First-principles data

Compound, Space group, measured, Method, Remark, Enthalpy of formation [eV per atom]
Ag2S, Cmcm, Ag2S (P21/c): formation enthalpy = -32.61 kJ/mol (298 K), r²SCAN+rVV10, -, -0.11
tetragonal Cs2TlGdTe4, "I-42m, #121", -, r²SCAN+rVV10, -, -1.08
monoclinic Pb2Si2PoO8, "C2/m, #12", -, r²SCAN+rVV10, -, -2.06
calomel (mercurous chloride), -, formation enthalpy = -262 kJ/mol for Hg2Cl2 (calorimetry), HSE06+D3, -, -0.69
BaSrCu4, P6/mmm, -, DFT-r2SCAN, -, -0.01
hexagonal RuIr, "P-6m2, #187", -, DFT-PBEsol, -, -0.04
ZrCuSiAs-type SrFeAsF, -, -, DFT-r2SCAN, -, -2.03
tetragonal Co2PdPt, "P4/mmm, #123", -, DFT-r2SCAN, -, -0.05
monoclinic potassium dimolybdate, "P21/c, #14", -, DFT-r2SCAN, -, -2.23
orthorhombic RbPt4Sb2, "Cmmm, #65", -, DFT-r2SCAN, -, -0.39
orthorhombic thallium calcium chloride, "Cmcm, #63", -, r²SCAN+rVV10, -, -2.19
orthorhombic CaLa3Ni2N2, "Amm2, #38", -, DFT-r2SCAN, -, -0.82
V6GeSb, Pm-3, -, DFT-r2SCAN, -, -0.32
Sc3BN, I4mm, -, DFT-r2SCAN, -, -0.82
tetragonal Cs2NaPbBr2Cl4, "I4/mmm, #139", -, DFT-r2SCAN, -, -1.69
rhombohedral trinickel phosphide, "R3, #146", Ni3P (I-4): formation enthalpy = -50.2 kcal/mol (298 K), DFT-PBEsol, -, -0.41
LuNbC2, R-3m, -, DFT-r2SCAN, -, -0.68
NZP-type sodium zirconium arsenate, -, -, DFT-r2SCAN, -, -2.27
tetragonal HfSiS4, "I41/amd, #141", -, DFT-PBE, doubtful: it includes the strain energy of another functional's geometry, -1.01
trigonal Mn6NiZnSn, "P3m1, #156", -, DFT-r2SCAN, -, -0.07
Ba3HfZr2O9, P4/mmm, -, DFT-PBE, -, -3.32
orthorhombic LiMnPd2O4, "Cccm, #66", -, r²SCAN+U, -, -1.37
monoclinic NaAuH3, "C2/m, #12", -, DFT-r2SCAN, -, -0.14
triclinic AlInGa4P3As3, "P1, #1", -, DFT-PBEsol, -, -0.34